Simulation summary

[r2SCAN] ordered Ba0.5Sr0.5RhSn (P4mm, #99): DOS at EF with SOC = 0.93 per eV per atom
[r2SCAN+rVV10] AuSe3Te4Y8 (R-3m, #166): DOS at EF with SOC = 0.49 per eV per atom